First-principles data

When cubic CdTi₂Te₄ (Fd3̄m, #227) is calculated with r²SCAN, the shear modulus of elasticity is 17 GPa and the tensile modulus is 45 GPa.

We ran r2SCAN with HSE06 band edges on hafnium oxide covered by crystalline Ta₃HfN₄, with 7 O/nm² at the interface (remark: a learned potential made the glass; doubtful) and found that its hole Schottky barrier is 3.178 eV.

We ran optB86b-vdW on the (1 1 0) surface plane of antifluorite Rb₂O (19.0 Å thin film) and found that its E_vac − E_CBM is 1.76 eV.

We ran r²SCAN on ZrB₂(0001) film on GaN(0001) substrate, Si on the Ga site at the interface (incorporated dose: 0.71x10^14 at/cm2) (remark: an idealized interface; this method failed its lab check on Si and Ge) and found that its electron Schottky barrier height shift, doped minus undoped is -0.31 eV.

When Li2UI6 (P-31m) is calculated with r2SCAN+rVV10, the magnitude of the U spin magnetic moment with spin-orbit coupling is 1.93 Bohr magnetons.

We ran r²SCAN on the (1 1 0) surface plane of monoclinic Rb₂Ag(SCN)₃ (P2₁/c, #14) (terminated by half a plane of Ag, with Ag beneath) and found that its outward shift δz of outer Ag atoms with respect to mid-slab is -0.74 Å.

When Li4TeS (P4/mmm) is calculated with r2SCAN shifted to the HSE06 gap, the refractive index perpendicular to the c axis at 589 nm is 2.15 and the refractive index nc at 589 nm is 2.18.

We ran r²SCAN on Ti2Zn3 (P4/m) and found that its largest sphere-integrated spin magnetisation is 0.75 Bohr magnetons and its E(best non-AM order) − E(best AM order) is -50 meV per magnetic atom.

We ran r2SCAN shifted to the HSE06 gap on tetragonal GaRhMoO₆ (P4₂nm, #102) and found that its refractive index perpendicular to the c axis at 589 nm is 3.45 and its refractive index nc at 589 nm is 3.44.

When orthorhombic SrLaAgSe₂S (Cmcm, #63) is calculated with r2SCAN+rVV10, the electric field gradient Vzz at S is -5.29 ×10²¹ V/m², the electric field gradient asymmetry η at the sulfur nucleus is 0.96, the magnitude of the S quadrupole coupling constant is 8.88 MHz and the highest S NQR frequency is 5.07 MHz.

We ran r2SCAN+U on monoclinic Ba₂Mo₃O₁₀ (C2/m, #12) and found that its B/G is 1.88, its longitudinal wave velocity is 5.50 km s⁻¹, its S-wave velocity VS is 3.07 km s⁻¹, its average speed of sound is 3.41 km s⁻¹, its θ_Debye is 426 K and its lower limit of lattice thermal conductivity is 1.1 W/m·K.

We ran r2SCAN+rVV10 on amorphous silicon-hydrogen (51 at.% Si and 49 at.% H, ρ = 1.983 g/cm³) (remark: a learned potential made the glass) and found that its scalar pressure P is 6.1 GPa.

When orthorhombic SrIrZn₂ (Cmcm, #63) is calculated with r²SCAN, the real part of the dielectric function at 633 nm is -6.6 and the Im(ε) at 633 nm is 21.

When the ruthenium dioxide (110)/Mo₂GaC(101̄0) interface is calculated with r2SCAN+rVV10, the work of separation per unit area is 2.09 J m⁻², the shortest film–substrate distance is 1.91 Å and the ΔΦ (RuO₂ relative to Mo₂GaC) is 1.22 eV.

We ran r²SCAN on TiIr4Al5 (P4/mmm) and found that its C11 is 385 GPa, its C12 is 105 GPa, its C13 is 150 GPa, its C33 is 235 GPa, its C44 is 141 GPa and its C66 is 125 GPa.

When Ta replacing Hf (Ta_Hf) in rhombohedral HfS₂ (R3̄m, #166) is calculated with HSE (remark: further charges may be stable), the charge-state transition level (1+/0) referenced to the VBM is 1.32 eV and the charge-state transition level (1+/0) under the CBM is 0.49 eV.

When interstitial H (Hᵢ) in 2H-MoSe₂ (P6₃/mmc, #194) is calculated with r2SCAN+rVV10 with HSE06 band edges, the charge-state transition level (1+/0) referenced to the VBM is 1.05 eV, the charge-state transition level (1+/0) under the CBM is 0.34 eV, the charge-state transition level (0/1-) referenced to the VBM is 1.39 eV and the charge-state transition level (0/1-) under the CBM is 0.00 eV.

When monoclinic K₂Ba₂US₆ (C2/m, #12) is calculated with r2SCAN+rVV10, the formation energy relative to the convex hull is 104 meV/atom, the cohesive energy Ec is 4.61 eV atom⁻¹, the theoretical density is 3.69 g/cm³ and the formation energy E_f calculated with spin–orbit coupling (SOC) is -1.826 eV atom⁻¹.

We ran r²SCAN on TaPd2Cu (P4/mmm) and found that its ΔHf is -0.25 eV atom⁻¹.

We ran r²SCAN on AcB2O4I (P-1) and found that its electron occupation of the 6d subshell per actinium atom is 1.2, its Ac 6d-band center vs. VBM (occupied states) is -4.33 eV, its electron occupation of the 5f subshell per actinium atom is 0.4, its Ac 5f-band center vs. VBM (occupied states) is -3.99 eV, its electron occupation of the 2p subshell per boron atom is 1.1 and its B 2p-band center vs. VBM (occupied states) is -7.35 eV.

When monoclinic Mg(IO₃)₂ (P2₁, #4) is calculated with r²SCAN, the nearest-neighbour bond length d(I–O) is 1.81 Å and the nearest-neighbour bond length d(Mg–O) is 2.06 Å.

When In3GaF6 (Fmmm) is calculated with HSE06 + SOC, the intrinsic Seebeck coefficient at 900 K is -347 uV/K.

When I-42d AgGaTe2(101) on P21/m V2O5(001) is calculated with r2SCAN+rVV10, the work of separation per unit area is 0.313 J m⁻², the shortest film–substrate distance is 1.94 Å and the interface dipole (ID) is -1.97 eV.

When tetragonal Fr₂AuCl₄ (P4/mmm, #123) is calculated with r2SCAN+rVV10, the effective mass of electrons in the (001) plane is 34 m_0.

When Zn2TiMoN4 (Pm) is calculated with r²SCAN, the theoretical density is 6.17 g/cm³ and the cohesive energy Ec is 4.71 eV atom⁻¹.

We ran HSE06+D3(BJ) on monoclinic ZrNbS₄ (P2/m, #10) and found that its ΔHf is -1.49 eV atom⁻¹.

When Hg replacing Ga (Hg_Ga) (next to 3 Pd, 2 Pt and 6 Ti) in hexagonal Ti₂PtPdGa₂ (P6̄m2, #187) (with 25% mercury) is calculated with r²SCAN, the electronic density of states near the Fermi level (within about 0.4 eV) is 0.598 states/eV per atom.

When ScTcSn4 (I4/mcm) is calculated with r²SCAN, the theoretical density is 7.70 g/cm³, the decomposition energy (negative if stable) is -62 meV/atom, the cohesive energy Ec is 4.19 eV atom⁻¹ and the N(EF) is 0.18 per eV per atom.

When the (1 0 1̄) surface plane of monoclinic LaZnB₅O₁₀ (P2₁/c, #14) (O-terminated, with O, B (out of BO₂), 2 O (out of BO₂), O, B, BO, Zn, B and LaO₃ beneath, from the bulk band edges) is calculated with r²SCAN, the E_vac − E_CBM is 2.05 eV.

We ran r²SCAN on monoclinic LiBeN (P2₁/c, #14) and found that its C44 is 91.6 GPa, its C55 is 102 GPa, its C66 is 88.1 GPa, its C15 is -45.3 GPa, its C25 is -9.3 GPa and its C35 is -71.2 GPa.

We ran r2SCAN+rVV10 on the (0 2 1) surface plane of orthorhombic CdC₁₀N₂H₈I₂ (Cmmm, #65) (terminated by 4 H, with C₄I beneath) and found that its outward shift δz of outer H atoms with respect to mid-slab is -0.32 Å.

When tetragonal Fe₃Pt₄Cu (P4/mmm, #123) is calculated with WC, the electronic density of states near the Fermi level (within about 0.4 eV) is 0.748 states/eV per atom, the spin polarization near the Fermi level is -23.23 % and the largest single-site spin moment (m_max) is 2.922 Bohr magnetons.